Calculated properties

Cs2Cr(NO3)5 [P3221] | r²SCAN+U | stiffness matrix element C11 30.2 GPa | stiffness matrix element C12 13.3 GPa | stiffness matrix element C13 8.9 GPa | stiffness matrix element C33 12.1 GPa | stiffness matrix element C44 3.7 GPa | stiffness matrix element C14 0.6 GPa
In4AsP3 [Amm2] | r²SCAN+rVV10 | stiffness matrix element C11 119 GPa | stiffness matrix element C12 31.0 GPa | stiffness matrix element C13 53.9 GPa | stiffness matrix element C22 119 GPa | stiffness matrix element C23 54.1 GPa | stiffness matrix element C33 95.7 GPa
Mg2Ga2Se2S3 [P-3m1] | r²SCAN+rVV10 | stiffness matrix element C11 112 GPa | stiffness matrix element C12 37.8 GPa | stiffness matrix element C13 14.4 GPa | stiffness matrix element C33 57.1 GPa | stiffness matrix element C44 14.5 GPa | stiffness matrix element C14 1.8 GPa
ordered ScPtGa0.5Al1.5 [Cm] | DFT-r2SCAN | stiffness matrix element C46 2.0 GPa
La4Bi2O9 [P1] | DFT-r2SCAN | stiffness matrix element C44 26.2 GPa | stiffness matrix element C55 13.5 GPa | stiffness matrix element C66 23.4 GPa | stiffness matrix element C14 1.7 GPa | stiffness matrix element C15 2.3 GPa | stiffness matrix element C16 6.6 GPa
C8H34Co4N4O18P6 [P-1] | r²SCAN+rVV10 | stiffness matrix element C44 11.2 GPa | stiffness matrix element C55 8.3 GPa | stiffness matrix element C66 11.7 GPa | stiffness matrix element C14 4.0 GPa | stiffness matrix element C15 -0.3 GPa | stiffness matrix element C16 -2.3 GPa
FeGe2O4 [Imma] | r²SCAN+U | stiffness matrix element C11 160 GPa | stiffness matrix element C12 79.5 GPa | stiffness matrix element C13 122 GPa | stiffness matrix element C22 252 GPa | stiffness matrix element C23 117 GPa | stiffness matrix element C33 259 GPa
ZrRuAl [Cmcm] | DFT-r2SCAN | stiffness matrix element C44 69.3 GPa | stiffness matrix element C55 113 GPa | stiffness matrix element C66 42.5 GPa
SrZn2F7 [Cmmm] | DFT-r2SCAN (remark: elastically unstable) | stiffness matrix element C11 116 GPa | stiffness matrix element C12 60.5 GPa | stiffness matrix element C13 45.2 GPa | stiffness matrix element C22 143 GPa | stiffness matrix element C23 60.3 GPa | stiffness matrix element C33 189 GPa
CeB4O6(OH)2Cl [Cc] | r²SCAN+U and HSE06 | stiffness matrix element C44 26.8 GPa | stiffness matrix element C55 25.1 GPa | stiffness matrix element C66 77.0 GPa | stiffness matrix element C15 4.2 GPa | stiffness matrix element C25 0.6 GPa | stiffness matrix element C35 -2.6 GPa
Zr4AgSi4 [C2/m] | DFT-r2SCAN | stiffness matrix element C44 113 GPa | stiffness matrix element C55 84.0 GPa | stiffness matrix element C66 93.7 GPa | stiffness matrix element C15 1.8 GPa | stiffness matrix element C25 0.1 GPa | stiffness matrix element C35 8.0 GPa
Ti2S [Pnnm] | DFT-r2SCAN | stiffness matrix element C11 291 GPa | stiffness matrix element C12 84.4 GPa | stiffness matrix element C13 93.7 GPa | stiffness matrix element C22 270 GPa | stiffness matrix element C23 113 GPa | stiffness matrix element C33 268 GPa
tin ditelluride [Pbca] | r²SCAN+rVV10 | stiffness matrix element C44 2.7 GPa | stiffness matrix element C55 2.9 GPa | stiffness matrix element C66 2.9 GPa
LaYRu4P4 [P4/mmm] | DFT-r2SCAN | stiffness matrix element C11 322 GPa | stiffness matrix element C12 123 GPa | stiffness matrix element C13 80.3 GPa | stiffness matrix element C33 156 GPa | stiffness matrix element C44 63.8 GPa | stiffness matrix element C66 151 GPa
DyPtF7 [P21/c] | DFT-r2SCAN | stiffness matrix element C46 -22.2 GPa
Ti4MoCo [Cmmm] | DFT-r2SCAN | stiffness matrix element C44 54.7 GPa | stiffness matrix element C55 85.4 GPa | stiffness matrix element C66 53.5 GPa
ordered Rb1.5Na0.5BeH4 [P-3m1] | DFT-r2SCAN | stiffness matrix element C11 45.0 GPa | stiffness matrix element C12 13.9 GPa | stiffness matrix element C13 7.9 GPa | stiffness matrix element C33 41.2 GPa | stiffness matrix element C44 12.1 GPa | stiffness matrix element C14 -2.9 GPa
Y5Bi4Sb [I4/m] | r²SCAN+rVV10 | stiffness matrix element C11 135 GPa | stiffness matrix element C12 32.0 GPa | stiffness matrix element C13 17.8 GPa | stiffness matrix element C33 148 GPa | stiffness matrix element C44 25.4 GPa | stiffness matrix element C66 39.8 GPa
La5Te7 [C2/m] | r²SCAN+rVV10 | stiffness matrix element C46 -3.9 GPa
CoAl3 [C2/m] | DFT-r2SCAN | stiffness matrix element C44 95.0 GPa | stiffness matrix element C55 90.8 GPa | stiffness matrix element C66 86.9 GPa | stiffness matrix element C15 -19.8 GPa | stiffness matrix element C25 -13.8 GPa | stiffness matrix element C35 -6.8 GPa
C16H24Cl4CuN2 [C2] | r²SCAN+rVV10 | stiffness matrix element C11 12.3 GPa | stiffness matrix element C12 6.7 GPa | stiffness matrix element C13 9.3 GPa | stiffness matrix element C22 18.2 GPa | stiffness matrix element C23 12.1 GPa | stiffness matrix element C33 18.7 GPa
ordered RuGa0.75Al0.25 [Pmmm] | DFT-r2SCAN | stiffness matrix element C44 81.4 GPa | stiffness matrix element C55 130 GPa | stiffness matrix element C66 129 GPa
C7H8MnN4O3 [P-1] | r²SCAN+rVV10 | stiffness matrix element C11 36.7 GPa | stiffness matrix element C12 16.4 GPa | stiffness matrix element C13 23.6 GPa | stiffness matrix element C22 52.4 GPa | stiffness matrix element C23 22.4 GPa | stiffness matrix element C33 83.5 GPa
Ag3Ni2F7 [I4/mmm] | r²SCAN+U | stiffness matrix element C11 156 GPa | stiffness matrix element C12 51.3 GPa | stiffness matrix element C13 62.4 GPa | stiffness matrix element C33 149 GPa | stiffness matrix element C44 6.6 GPa | stiffness matrix element C66 19.5 GPa